{"compound": "SrPdGa11", "space_group": "C2/m, monoclinic", "method": "DFT (r2SCAN)", "interband part of Im ε(ω) at a photon energy of 3 eV": 14, "interband part of Im ε(ω) at a photon energy of 5 eV": 3.8}
{"compound": "BaLa2Cu6", "space_group": "P6/mmm, hexagonal", "method": "DFT (r2SCAN)", "interband part of Im ε(ω) at a photon energy of 3 eV": 9.0, "interband part of Im ε(ω) at a photon energy of 5 eV": 4.4}
{"compound": "Au3Sn2", "space_group": "P-3m1, trigonal", "method": "DFT (r2SCAN)", "interband part of Im ε(ω) at a photon energy of 3 eV": 8.0, "interband part of Im ε(ω) at a photon energy of 5 eV": 3.9}
{"compound": "ScZrPd2", "space_group": "Cmcm, orthorhombic", "method": "DFT (r2SCAN)", "interband part of Im ε(ω) at a photon energy of 0.5 eV": 75, "interband part of Im ε(ω) at a photon energy of 0.75 eV": 51, "interband part of Im ε(ω) at a photon energy of 1 eV": 42, "interband part of Im ε(ω) at a photon energy of 1.25 eV": 30, "interband part of Im ε(ω) at a photon energy of 1.5 eV": 20, "interband part of Im ε(ω) at a photon energy of 2 eV": 12}
{"compound": "Ca2Pd2GaAl", "space_group": "Ibam, orthorhombic", "method": "DFT (r2SCAN)", "interband part of Im ε(ω) at a photon energy of 3 eV": 5.2, "interband part of Im ε(ω) at a photon energy of 5 eV": 4.1}
{"compound": "LaYAgZn", "space_group": "F-43m", "method": "DFT (r2SCAN)", "interband part of Im ε(ω) at a photon energy of 3 eV": 8.0, "interband part of Im ε(ω) at a photon energy of 5 eV": 5.8}
{"compound": "YCuZn11", "space_group": "C2/m, monoclinic", "method": "DFT (r2SCAN)", "interband part of Im ε(ω) at a photon energy of 0.5 eV": 79, "interband part of Im ε(ω) at a photon energy of 0.75 eV": 51, "interband part of Im ε(ω) at a photon energy of 1 eV": 41, "interband part of Im ε(ω) at a photon energy of 1.25 eV": 30, "interband part of Im ε(ω) at a photon energy of 1.5 eV": 25, "interband part of Im ε(ω) at a photon energy of 2 eV": 24}
{"compound": "TaVRuAl", "space_group": "F-43m, cubic", "method": "DFT (r2SCAN)", "interband part of Im ε(ω) at a photon energy of 3 eV": 29, "interband part of Im ε(ω) at a photon energy of 5 eV": 12}
{"compound": "LaNiNb2N4", "space_group": "Cmcm, orthorhombic", "method": "DFT (r2SCAN)", "interband part of Im ε(ω) at a photon energy of 0.5 eV": 0.68, "interband part of Im ε(ω) at a photon energy of 0.75 eV": 4.2, "interband part of Im ε(ω) at a photon energy of 1 eV": 9.3, "interband part of Im ε(ω) at a photon energy of 1.25 eV": 14, "interband part of Im ε(ω) at a photon energy of 1.5 eV": 25, "interband part of Im ε(ω) at a photon energy of 2 eV": 19}
{"compound": "Cu2AsS3", "space_group": "Cmc21", "method": "DFT (r2SCAN)", "interband part of Im ε(ω) at a photon energy of 0.5 eV": 7.9, "interband part of Im ε(ω) at a photon energy of 0.75 eV": 8.0, "interband part of Im ε(ω) at a photon energy of 1 eV": 8.4, "interband part of Im ε(ω) at a photon energy of 1.25 eV": 5.6, "interband part of Im ε(ω) at a photon energy of 1.5 eV": 4.6, "interband part of Im ε(ω) at a photon energy of 2 eV": 1.2}
{"compound": "TiTa2Ru", "space_group": "I4/mmm, tetragonal", "method": "DFT (r2SCAN)", "interband part of Im ε(ω) at a photon energy of 0.5 eV": 64, "interband part of Im ε(ω) at a photon energy of 0.75 eV": 39, "interband part of Im ε(ω) at a photon energy of 1 eV": 30, "interband part of Im ε(ω) at a photon energy of 1.25 eV": 30, "interband part of Im ε(ω) at a photon energy of 1.5 eV": 27, "interband part of Im ε(ω) at a photon energy of 2 eV": 23}
{"compound": "YScTe2", "space_group": "P-3m1", "method": "r²SCAN+rVV10", "interband part of Im ε(ω) at a photon energy of 3 eV": 4.5, "interband part of Im ε(ω) at a photon energy of 5 eV": 8.0}